Calculated properties

1. FeMo3S4 [P-1]: r²SCAN Curie–Weiss temperature 933 K
2. ZnVF₆ [No. 2]: r²SCAN+U Curie–Weiss temperature 2.6 K
3. K₂Mn₃(HPO₃)₄ [No. 166]: r²SCAN+U Curie–Weiss temperature -69 K
4. Ag3MnO4 [C2/c]: r²SCAN+U Curie–Weiss temperature 16 K
5. MgCdMnTe₃ [No. 156]: r²SCAN Curie–Weiss temperature -234 K
6. CsRuH₂Cl₈ [No. 12]: r²SCAN+rVV10 Curie–Weiss temperature -109 K
7. KTlMnBr₄ [No. 11]: r²SCAN+U+rVV10 Curie–Weiss temperature -4.8 K
8. CsRbGd2Te4 [P-6m2]: r²SCAN+rVV10 Curie–Weiss temperature -8.5 K
9. V4O5(AsO4)2 [P1]: r²SCAN Curie–Weiss temperature 198 K
10. LiTlIrF6 [C2/c]: r²SCAN (remark: Some of its fitted couplings may be false, so none of these values can be relied on) Curie–Weiss temperature -1.3 K
11. Y₅Pt [No. 12]: r²SCAN Curie–Weiss temperature 321 K
12. Rb₂Cr₂TiSe₆ [No. 12]: r²SCAN+rVV10 Curie–Weiss temperature 116 K